Computed values

germanium(IV) oxide (GeO$_{2}$) (Pnma, no. 62); HSE06; unit cell volume 154.0 Å³; number of atoms in the cell 12; volume per atom 12.83 Å³
HfTaN$_{3}$ (R$\bar{3}$, no. 148); r2SCAN; unit cell volume (hexagonal axes) 361.2 Å³; number of atoms in the cell 30; volume per atom 12.04 Å³
orthorhombic zirconium phosphate tungstate; r2SCAN; unit cell volume 1075 Å³; number of atoms in the cell 68; volume per atom 15.81 Å³
BiPdSe (P2$_{1}$3, no. 198); r2SCAN; unit cell volume (12 atoms) 274.2 Å³
LaPr17Dy6O36 (P1); r2SCAN; unit cell volume (60 atoms) 1023 Å³
CaFeSi$_{3}$ (I4mm, no. 107); r2SCAN; unit cell volume (Z = 2) 160.2 Å³; volume per atom 16.02 Å³
SrPtAl2 (R-3m); PBEsol; unit cell volume (hexagonal axes, 12 atoms) 269.5 Å³
MnAu$_{3}$Cd (P2$_{1}$/m, no. 11); SevenNet-0 (machine-learned potential); unit cell volume (Z = 2) 181.1 Å³; volume per atom 18.11 Å³
TaRhSn (P$\bar{6}$2c, no. 190); r2SCAN; unit cell volume (Z = 6) 315.0 Å³
BaPdP$_{2}$ (Cmcm, no. 63); optPBE-vdW; unit cell volume 348.7 Å³; number of formula units Z 4
Cu2ScAlS3Se (P1); PET-MAD-S 1.6 (machine-learned potential); unit cell volume (8 atoms) 162.3 Å³
WMo$_{2}$N$_{3}$ (Cmc2$_{1}$, no. 36); PET-MAD-S 1.6 (machine-learned potential); unit cell volume (Z = 4) 239.6 Å³